DFT results

r2SCAN+U gives Pd2NiK2O6 (C2/m) a gap slope with pressure of 18.7 meV/GPa, a calculated gap slope with log volume of -1.72 eV, a calculated least direct gap slope with log volume of -1.90 eV, a log moment slope with log volume of -0.02 and a hydrostatic bulk modulus of 92.2 GPa. r2SCAN+rVV10 predicts that BeZnTe2 (Pmn21) (300 K) has a frequency below which heat is carried in 100 nm grains (50%) of 67 cm-1 and a frequency below which heat is carried in 100 nm grains (90%) of 115 cm-1. HSE06 predicts that bismuth sulfide (C2/m) has a calculated least direct gap of 1.29 eV, a calculated band gap with spin-orbit coupling of 0.62 eV and a calculated least direct gap with spin-orbit coupling of 0.74 eV. When Bi2S3 (Pnma) is measured, the smallest direct gap is 1.7 eV (electrodeposited film). When Bi2S3 (orthorhombic, Pnma) is measured, the band gap is 1.25 eV. HSE06 predicts that substitutional tantalum on the molybdenum site in MoK3O3F3 (R3) (14.3% Ta doping) has a calculated widest gap near the Fermi level of 3.607 eV, a calculated gap between filled and empty levels of 1.602 eV, a net spin moment of the cell of 1 μB and a largest spin moment on one atom of 0.350 μB. r2SCAN+rVV10 predicts that Ba3IrZn (P21/m) has an interband ε2 (3 eV) of 9.0 and an interband ε2 (5 eV) of 3.1. r2SCAN + spin-orbit coupling gives C14H8N2 (C2/c) a valence spin splitting of 0.00 meV, a valence spin splitting coefficient α of 0.00 eV Å, a conduction spin splitting of 0.00 meV and a conduction spin splitting coefficient α of 0.00 eV Å. r2SCAN+SOC predicts that a neutral V-on-Ru antisite (14-fold site) in V2MoRu3 (P4/mmm) (24-atom cell, from the pure elements) has a formation energy of -0.6 eV. r2SCAN shifted to the HSE06 gap gives Mg3CaO4 (Cmmm) an onset of direct absorption at 1 per μm of 5.87 eV, a calculated onset above band gap of 0.06 eV, an onset of direct absorption at 10 per μm of 6.70 eV, a direct absorption at 589 nm of 0.00 per μm and an efficiency of an ideal solar cell 0.5 μm thick by direct absorption of 0.0 %.